DFT results

Q: What does r2SCAN+rVV10 give for Rb$_2$GeS$_3$ in No. 12?
A: The shear modulus μ is 7 GPa and the E is 19 GPa.

Q: What does r2SCAN+rVV10 give for NaZn4Sb3 in P63/mmc?
A: The shear modulus μ is 9 GPa and the E is 26 GPa.

Task: estimate the r2SCAN result for Lu$_2$EuO$_4$ in No. 63.
Answer: shear modulus μ 73 GPa and E 187 GPa

Q: What does r2SCAN give for NaCl-type copper(I) bromide?
A: The shear modulus μ is 14 GPa and the E is 39 GPa.

Q: What does PBE give for ruthenium tetraphosphide (RuP$_4$) in No. 20?
A: The shear modulus μ is 106 GPa and the E is 256 GPa.

Task: estimate the r2SCAN result for PbAlRh$_2$ in No. 194.
Answer: shear modulus μ 50 GPa and E 135 GPa

Task: estimate the r2SCAN+rVV10 result for HgAg$_2$O$_2$ in No. 96.
Answer: shear modulus μ 16 GPa and E 44 GPa

Task: estimate the r2SCAN result for Pd$_2$As in No. 36.
Answer: shear modulus μ 32 GPa and E 88 GPa

Q: What does r2SCAN+rVV10 give for ThMgSe$_3$ in No. 62?
A: The shear modulus μ is 32 GPa and the E is 82 GPa.

Q: What does r2SCAN give for CaBeO2 in I-42d?
A: The shear modulus μ is 56 GPa and the E is 149 GPa.

Q: What does PBE give for Ga$_4$Zr in No. 139?
A: The shear modulus μ is 39 GPa and the E is 100 GPa.

Task: estimate the r2SCAN result for PdCu3Au2 in P4/nmm.
Answer: shear modulus μ 49 GPa and E 133 GPa

Task: estimate the r2SCAN result for V5S4 in I4/m.
Answer: shear modulus μ 87 GPa and E 215 GPa

Q: What does r2SCAN give for Cr2BeB2 in P4/mbm?
A: The shear modulus μ is 212 GPa and the E is 503 GPa.

Q: What does r2SCAN give for Mg3Hf2Nb2S8 in Cm?
A: The shear modulus μ is 70 GPa and the E is 170 GPa.

Task: estimate the r2SCAN result for LuV2Ga4 in I4/mmm.
Answer: shear modulus μ 84.6 GPa and E 208 GPa

Task: estimate the r2SCAN result for Cd$_3$Sr$_4$Si$_5$ in No. 187.
Answer: shear modulus μ 30 GPa and E 74 GPa

Task: estimate the r2SCAN+rVV10 result for sodium tetrafluoroaluminate (NaAlF$_4$) in No. 63.
Answer: shear modulus μ 46 GPa and E 115 GPa

Task: estimate the r2SCAN result for AlGaSb$_2$ in No. 115.
Answer: shear modulus μ 33 GPa and E 83 GPa

Task: estimate the r2SCAN+rVV10 result for Cr$_2$Gd in No. 5.
Answer: shear modulus μ 21 GPa and E 56 GPa

Q: What does r2SCAN give for HgCa$_2$TeO$_6$ in No. 2?
A: The shear modulus μ is 38 GPa and the E is 99 GPa.

Q: What does r2SCAN give for PtNi$_2$Mn$_3$As$_3$ in No. 119?
A: The shear modulus μ is 39 GPa and the E is 107 GPa.

Task: estimate the r2SCAN result for GaV in No. 123 (spin polarization neglected).
Answer: shear modulus μ 72 GPa and E 188 GPa

Task: estimate the PBE result for B2 OsTi in No. 221.
Answer: shear modulus μ 134.3 GPa and E 341 GPa